DFT results

* Ni(111) on Pb-ended PbTiO3(100) (tetragonal perovskite structure): r²SCAN+rVV10 separation between the metal and substrate slabs 2.23 Å
* CrBa₃O₆ in Cmc2₁, mobile electrons: HSE06 + SOC (remark: The electrons are so heavy that they may hop rather than move in bands, which the calculation assumes) thermopower S with 1e+18 carriers/cm³ at 900 K -819 μV K⁻¹, thermopower S with 1e+19 carriers/cm³ at 900 K -628 μV K⁻¹, thermopower S with 1e+20 carriers/cm³ at 900 K -429 μV K⁻¹, thermopower S with 1e+21 carriers/cm³ at 900 K -228 μV K⁻¹
* ZnCdMg₂Te₄ in P4̄m2: DFT-PBEsol softest optical mode frequency at q = 0 (negative if unstable) 34.75 cm^-1, mean clamped-ion dielectric constant 7.155, isotropically averaged refractive index n(λ → ∞) 2.675
* Rb₂KBa₂W₂O₁₂As in P1̄: r²SCAN0 ε_s 6.7